DFT results

1. SmZn2Ge2 in I4/mmm: PBEsol, quasi-harmonic to first order, at constant pressure, with the electrons' part, if any heat capacity at constant pressure at 300 K by PBEsol 125.0 J/(mol K)
2. GaAlN2 in #123: PET-OMAD-S (machine-learned potential) entropy at 298.15 K 60.04 J/(mol K)
3. Mg2ZnF6 in #150: r2SCAN, harmonic, at constant volume harmonic heat capacity at 298 K by r2SCAN 185.4 J/(mol K)
4. BaSb2 in P21/m: r2SCAN+rVV10, harmonic, at constant volume harmonic heat capacity at 298 K by r2SCAN 73.5 J/(mol K)
5. Li3NdSb2 in #164: PBEsol, harmonic, at constant volume harmonic heat capacity at 298 K by PBEsol 135.6 J/(mol K)
6. Zr3Pt3Sb4 in #220, element: Sb: a learned potential, harmonic, at constant volume, on a structure that the potential relaxed and DFT didn't harmonic heat capacity at 298 K by a learned potential 239 J/(mol K)
7. ThCr2Si2-type ScCo2Si2: DFT-PBEsol lowest optical phonon at the zone centre (negative if imaginary) 196.9 cm⁻¹, mean linear thermal expansion coefficient at 300 K 7.947 10⁻⁶/K, mean Grüneisen parameter at 300 K 1.517, heat capacity at constant pressure at 300 K 108.70 J/(mol K), entropy at 298.15 K 111.25 J/(mol K)
8. MgCdSe2 in #156: DFT-PBEsol lowest optical phonon at the zone centre (negative if imaginary) 41.81 cm⁻¹, mean linear thermal expansion coefficient at 300 K 3.599 10⁻⁶/K, thermal expansion coefficient across the c axis at 300 K 4.528 10⁻⁶/K, thermal expansion coefficient along the c axis at 300 K 1.743 10⁻⁶/K, mean Grüneisen parameter at 300 K 0.373, heat capacity at constant pressure at 300 K 94.32 J/(mol K)
9. YbAuCd in #189: PET-OMat, quasi-harmonic to first order, at constant pressure (on a structure that the potential relaxed and DFT didn't) heat capacity at constant pressure at 300 K by a learned potential 75.0 J/(mol K)
10. LiRhAl2 in #225: DFT-PBEsol lowest optical phonon at the zone centre (negative if imaginary) 215.7 cm⁻¹, mean linear thermal expansion coefficient at 300 K 11.47 10⁻⁶/K, mean Grüneisen parameter at 300 K 1.653, heat capacity at constant pressure at 300 K 87.96 J/(mol K), entropy at 298.15 K 94.68 J/(mol K)
11. BaIrSi in #198: PBEsol, harmonic ratio of the lowest phonon gap's upper edge to its lower (1 if there is no gap) by PBEsol 1.35, zero-point energy by PBEsol 28.7 meV per atom, vibrational entropy at 298 K by PBEsol 118.8 J/(mol K)
12. Sr2CuO4 in I4/mmm: r2SCAN+rVV10, harmonic, at constant volume harmonic heat capacity at 298 K by r2SCAN 145.6 J/(mol K)